First-principles data

Crystal, Symmetry, Method, Result, observed
Zr4O5N2, "P1, triclinic", r2SCAN shifted to the HSE06 gap, refractive index at long wavelengths 2.36; electronic permittivity 5.57; refractive index at 589 nm 2.44; birefringence at long wavelengths 0.050; birefringence at 589 nm 0.061; Abbe number 24, -
yttrium nickel fluoride Y2NiF8, "C2/m, monoclinic", r2SCAN+U shifted to the HSE06 gap, refractive index at long wavelengths 1.53; electronic permittivity 2.33; refractive index at 589 nm 1.54; birefringence at long wavelengths 0.048; birefringence at 589 nm 0.050; Abbe number 86, -
potassium zirconium fluoride K5Zr2F13, "C2/m, monoclinic", r2SCAN shifted to the HSE06 gap, refractive index at long wavelengths 1.43; electronic permittivity 2.05; refractive index at 589 nm 1.44; birefringence at long wavelengths 0.012; birefringence at 589 nm 0.012; Abbe number 90, -
SeOCl2, P21/c, r2SCAN+rVV10 shifted to the HSE06 gap, refractive index at long wavelengths 1.96; electronic permittivity 3.86; refractive index at 589 nm 2.03; birefringence at long wavelengths 0.263; birefringence at 589 nm 0.297; Abbe number 19, -
Tl3Dy3HfS8, R-3m, r2SCAN+rVV10 shifted to the HSE06 gap, refractive index at long wavelengths 2.55; electronic permittivity 6.48; refractive index at 589 nm 2.75; birefringence at long wavelengths 0.060; birefringence at 589 nm 0.084; onset of direct absorption at 1 per μm 2.75 eV, -
strontium copper nickel fluoride SrCuNi2F8, "Cmmm, orthorhombic", r2SCAN+U shifted to the HSE06 gap, refractive index at long wavelengths 1.48; electronic permittivity 2.19; refractive index at 589 nm 1.49; birefringence at long wavelengths 0.056; birefringence at 589 nm 0.060; Abbe number 75, -
C8H12Cl2CuN6, "P21/c, monoclinic", r2SCAN+rVV10 shifted to the HSE06 gap, refractive index at long wavelengths 1.65; electronic permittivity 2.73; refractive index at 589 nm 1.67; birefringence at long wavelengths 0.160; birefringence at 589 nm 0.172; Abbe number 42, -
mercury gold oxide HgAuO2, "P-1, triclinic", r2SCAN shifted to the HSE06 gap, refractive index at long wavelengths 2.69; electronic permittivity 7.24; refractive index at 589 nm 3.13; birefringence at long wavelengths 0.355; birefringence at 589 nm 0.704; onset of direct absorption at 1 per μm 1.98 eV, -
Pb3(SeO3)2I2, C2/c, r2SCAN shifted to the HSE06 gap+SOC, refractive index at long wavelengths 2.28; electronic permittivity 5.20; refractive index at 589 nm 2.42; birefringence at long wavelengths 0.235; birefringence at 589 nm 0.320; Abbe number 11, -
potassium thallium iodide KTl2I3, "Immm, orthorhombic", r2SCAN shifted to the HSE06 gap+SOC, refractive index at long wavelengths 2.21; electronic permittivity 4.87; refractive index at 589 nm 2.38; birefringence at long wavelengths 0.054; birefringence at 589 nm 0.101; Abbe number 7.8, -
francium magnesium indium fluoride FrMgInF6, "Imma, orthorhombic", r2SCAN shifted to the HSE06 gap, refractive index at long wavelengths 1.47; electronic permittivity 2.16; refractive index at 589 nm 1.48; birefringence at long wavelengths 0.010; birefringence at 589 nm 0.010; Abbe number 86, -
ilmenite-type CuVO3, R-3, r2SCAN shifted to the HSE06 gap, refractive index at long wavelengths 3.74; electronic permittivity 14.0; refractive index at 589 nm 3.98; birefringence at long wavelengths 0.290; birefringence at 589 nm 0.325; onset of direct absorption at 1 per μm 1.49 eV, -
potassium yttrium niobium chloride K2YNb6Cl18, "R-3, rhombohedral", r2SCAN shifted to the HSE06 gap, refractive index at long wavelengths 2.48; electronic permittivity 6.15; birefringence at long wavelengths 0.097; birefringence at 589 nm 2.921; onset of direct absorption at 1 per μm 0.91 eV, -
rubidium barium arsenide RbBaAs, "Pnma, orthorhombic", r2SCAN+rVV10 shifted to the HSE06 gap, refractive index at long wavelengths 2.55; electronic permittivity 6.53; refractive index at 589 nm 3.11; birefringence at long wavelengths 0.067; birefringence at 589 nm 0.340; onset of direct absorption at 1 per μm 2.12 eV, -
K2VF5, Immm, r2SCAN+U shifted to the HSE06 gap, refractive index at long wavelengths 1.43; electronic permittivity 2.04; refractive index at 589 nm 1.44; birefringence at long wavelengths 0.034; birefringence at 589 nm 0.036; Abbe number 76, -
lithium promethium samarium selenide Li2PmSmSe4, "P2/m, monoclinic", r2SCAN shifted to the HSE06 gap, refractive index at long wavelengths 2.50; electronic permittivity 6.27; refractive index at 589 nm 2.71; birefringence at long wavelengths 0.110; birefringence at 589 nm 0.148; onset of direct absorption at 1 per μm 3.14 eV, -
NaNb3Te4O16, P21/m, r2SCAN shifted to the HSE06 gap, refractive index at long wavelengths 2.20; electronic permittivity 4.83; refractive index at 589 nm 2.29; birefringence at long wavelengths 0.165; birefringence at 589 nm 0.194; Abbe number 18, -
NaVTeO6, "P-31c, trigonal", r2SCAN shifted to the HSE06 gap, refractive index at long wavelengths 2.12; electronic permittivity 4.49; refractive index at 589 nm 2.24; birefringence at long wavelengths 0.225; birefringence at 589 nm 0.264; Abbe number 12, -
Ni2VO3(PO4), "Cm, monoclinic", r2SCAN+U shifted to the HSE06 gap, refractive index at long wavelengths 2.03; electronic permittivity 4.11; refractive index at 589 nm 2.10; birefringence at long wavelengths 0.101; birefringence at 589 nm 0.117; Abbe number 19, -
Ca2NiIrO6, C2/m, r2SCAN+U shifted to the HSE06 gap, refractive index at long wavelengths 2.60; electronic permittivity 6.77; refractive index at 589 nm 3.46; birefringence at long wavelengths 0.080; birefringence at 589 nm 0.532; onset of direct absorption at 1 per μm 1.94 eV, -
hexagonal NdPO4, -, r2SCAN shifted to the HSE06 gap, refractive index at long wavelengths 1.65; electronic permittivity 2.72; refractive index at 589 nm 1.66; birefringence at long wavelengths 0.060; birefringence at 589 nm 0.063; Abbe number 62, "NdPO4 (monazite, P21/c): refractive index 1.795 (at 589 nm, middle principal value, natural mineral)"
bismuth gallium sulfide BiGa2S4, "P4/nnc, tetragonal", r2SCAN shifted to the HSE06 gap+SOC, refractive index at long wavelengths 2.63; electronic permittivity 6.90; refractive index at 589 nm 2.95; birefringence at long wavelengths 0.033; birefringence at 589 nm 0.002; onset of direct absorption at 1 per μm 2.57 eV, -
Pa2O5H2, "Cmmm, orthorhombic", r2SCAN shifted to the HSE06 gap+SOC, refractive index at long wavelengths 1.96; electronic permittivity 3.84; refractive index at 589 nm 2.01; birefringence at long wavelengths 0.159; birefringence at 589 nm 0.170; Abbe number 30, -
calcium lanthanum cobalt oxide CaLa2CoO6, "P-1, triclinic", r2SCAN+U shifted to the HSE06 gap, refractive index at long wavelengths 2.26; electronic permittivity 5.09; refractive index at 589 nm 2.36; birefringence at long wavelengths 0.056; birefringence at 589 nm 0.062; Abbe number 14, -